Task: estimate the HSE06+D3(BJ) result for Ti2HfSnS8 [P-1].
Answer: computed band-gap energy 0.55 eV

Q: What does r²SCAN+U give for NiPt2O2(AsO4) [C2/c]?
A: The shortest As–O distance is 1.84 Å, the shortest Pt–O distance is 1.95 Å and the shortest Ni–O distance is 1.96 Å.

Task: estimate the HSE06 hybrid DFT result for As-site Si paired with B-site Si in cubic boron arsenide [F-43m].
Answer: complex binding energy for (Si_As–Si_B) (q = 0) from Si_As (q = -1) + Si_B (q = +1) (positive if bound) 0.72 eV

Q: What does DFT (PBEsol) give for CsRbNbVN4 [F-43m]?
A: The incompressibility is 106 GPa.

Task: estimate the r2SCAN meta-GGA result for HfVMo [Imma].
Answer: elastic stiffness constant C44 60.7 GPa, elastic stiffness constant C55 46.3 GPa and elastic stiffness constant C66 47.6 GPa

Task: estimate the r2SCAN meta-GGA result for Ti2Pt2InBi [I-42d].
Answer: hull distance 0.0 meV/atom, cohesive energy 4.96 eV atom⁻¹, volumetric mass density 10.93 g/cm^3 and ΔEf with SOC -0.699 eV atom⁻¹

Q: What does HSE06 hybrid DFT give for WPt2Co [Cmcm]?
A: The mean density of states in a window of roughly ±0.2 eV centred on EF is 0.411 states/eV per atom, the spin polarization near the Fermi level is -4.26 % and the highest spin moment of any atom is 2.300 μB.

Task: estimate the r²SCAN+rVV10 result for CuCdBeGaTe4 [I-4] (temperature: 300).
Answer: phonon thermal conductivity κph in the direction where it is highest, from the Boltzmann equation with r2SCAN at room temperature 7.72 W/m·K, κL (avg., isotopically pure, 300 K, r2SCAN-BTE) 7.52 W/m·K, proportion of heat-carrying phonon scattering due to four-phonon interactions in an r2SCAN BTE calculation at room temperature 16.5 %, phonon mean-free-path at a normalised accumulated thermal conductivity of 0.5 at room temperature (Peierls–Boltzmann equation, r²SCAN) 184.6 nm, lattice contribution to the thermal conductivity along a at room temperature (Boltzmann transport, r2SCAN functional) 7.72 W/m·K and phonon thermal conductivity along b at room temperature from r²SCAN Boltzmann transport calculations 7.72 W/m·K

Task: estimate the r²SCAN+U result for SrBiMnFeO6 [R3].
Answer: atomic volume 11.7 Å³/atom

Task: estimate the r2SCAN meta-GGA result for La8RhIn2 [C2/m].
Answer: In 5s orbital occupancy per atom 1.1, occupied In 5s band center relative to the Fermi level -5.35 eV, In 5p orbital occupancy per atom 2.1 and occupied In 5p band center relative to the Fermi level -1.36 eV

Task: estimate the r²SCAN+rVV10 result for C8H8CuN4NaO2Se4 [P21/c].
Answer: hole eff. mass (b direction) 1.5 m₀, valence-band hole effective mass at an angle of 5° to a 1.6 m₀ and effective hole mass along a direction tilted 5° from the normal to the a–b plane 2.2 m₀

Q: What does PBEsol+DMFT give for Mo3Co3Pt [R3m] (at a pressure of 8 GPa)?
A: The maximum PM-phase persistent d-shell moment is 0.503 μB, the max. d-shell μ_inst is 1.755 μB and the effective mass enhancement is 1.575.

Q: What does r2SCAN meta-GGA give for SrAl6Zn4 [P-6m2]?
A: The incompressibility is 71 GPa.

Task: estimate the r²SCAN+rVV10 result for Au2SnTe [P21/m].
Answer: CIELAB lightness 83, a* coordinate in CIELAB color space 0.00, CIELAB b* 4 and CIELAB chroma 4

Task: estimate the r2SCAN meta-GGA result for Ba2AgGa2 [C2/m].
Answer: ħω_p (intraband, unscreened) 1.85 eV, unscreened plasma energy (minimum over polarisation directions) 1.34 eV, lowest plasmon excitation energy 9.49 eV, plasmonic quality factor −ε1/ε2 at 633 nm 0.35, solar energy absorption of an opaque layer 47 % and light transmittance τv of a 10 nm layer 41 %

Q: What does DFT-LDA give for ZrMo2SnSe8 [P2/m] (at 4 GPa)?
A: The mean density of states in a window of roughly ±0.4 eV centred on EF is 0.433 states/eV per atom.

Task: estimate the HSE06+D3 result for Ba2GdNbO6 [I4/m] (remark: of the electrons alone, at long wavelengths).
Answer: RI 2.07 and birefringence Δn 0.0196

Task: estimate the a dielectric-dependent hybrid with spin–orbit coupling result for a KTa0.5Sb0.5O3/LaGa0.5Sc0.5O3 heterostructure on GdScO3(001) (remark: this method failed a lab check: barrier for electrons).
Answer: conduction band offset ΔEc (positive if lower in the first layer) 1.901 eV

Task: estimate the MS2 result for NaAg3TiTe4 [P-43m].
Answer: computed band-gap energy 1.23 eV

Q: What does r2SCAN meta-GGA give for CoPd2 [Immm]?
A: The interband ε2 at 3 eV is 13 and the interband ε2 at 5 eV is 5.2.

Task: estimate the r²SCAN+rVV10 result for δ-NbN(100) deposited on SrO2(001) (remark: this method failed a lab check: work of separation).
Answer: work of separation 3.07 J/m²

Q: What does r2SCAN meta-GGA give for Y2CoRuAl [Imm2] (remark: metallic, and in good metals electrons carry most of the heat)?
A: The bulk modulus divided by modulus of rigidity is 2.57, the speed of sound (longitudinal) is 4.80 km/s, the transverse sound velocity is 2.43 km/s, the Debye velocity is 2.72 km/s, the Debye temperature TD is 301 K and the κL,min is 0.74 W/m·K.

Q: What does r2SCAN meta-GGA give for TaNbSi2Sb2 [P4mm]?
A: The incompressibility is 145 GPa.

Task: estimate the r2SCAN meta-GGA result for Sc2PdSi3 [Cm].
Answer: D(EF) 0.39 per eV per atom

Task: estimate the r2SCAN meta-GGA result for SrAu2GaGe [P4/nmm].
Answer: enthalpy of formation -0.59 eV atom⁻¹

Q: What does r²SCAN+rVV10 give for Ba2Au3InBi4 [P-4m2]?
A: The CIELAB lightness is 76, the a* coordinate in CIELAB color space is 2, the CIELAB b* is 1 and the CIELAB chroma is 2.

Task: estimate the r²SCAN+rVV10 result for Y2Ag2Te3Se [Cm].
Answer: F_vib(50 K) 18 meV/atom, F_vib(100 K) 10 meV/atom, F_vib(200 K) -20 meV/atom, F_vib(298 K) -62 meV/atom, F_vib(600 K) -234 meV/atom and F_vib(1000 K) -523 meV/atom

Q: What does r2SCAN meta-GGA give for ZnGa4As4S [R3m]?
A: The volumetric mass density is 5.06 g/cm^3, the formation energy ΔEcp relative to the most competing phases is 22 meV/atom and the cohesive energy is 3.26 eV atom⁻¹.

Task: estimate the r²SCAN, harmonic result for LiGa4GeO8 [F-43m].
Answer: min. optical phonon freq. at Γ (DFT-r2SCAN, neg. if imag.) 119 cm⁻¹, highest zone-centre mode frequency from r²SCAN, neglecting LO–TO splitting 649 cm⁻¹, lowest r2SCAN vibrational frequency among modes that double the unit cell (negative for an imaginary mode) -547 cm⁻¹, largest-magnitude imaginary frequency in the r2SCAN phonon spectrum (shown as negative, 0 if none) -547 cm⁻¹ and maximum phonon energy ħω_max (r²SCAN) 656 cm⁻¹

Task: estimate the r2SCAN meta-GGA result for titanium(II) sulfide (TiS) [I41md].
Answer: shortest Ti–S distance 2.48 Å

Q: What does r2SCAN meta-GGA give for SrCa2O3 [P-3m1]?
A: The Sr RMS displacement per axis at 0 K is 0.037 Å, the Ca RMS displacement per axis at 0 K is 0.045 Å and the O RMS displacement per axis at 0 K is 0.059 Å.

Q: What does BEEF-vdW give for GaBr2I [P-1] (at a pressure of 2 GPa) (remark: without LO-TO splitting)?
A: The ω_max(Γ) is 302 cm⁻¹.